PBE+D3(BJ) gives Sc4Se3Te3 (P2/m, #10) a unit cell volume (10 atoms) of 258.0 Å³.
r2SCAN predicts that KNaB2O4 (P1) has a unit cell volume of 303.8 Å³ and a number of formula units Z of 3.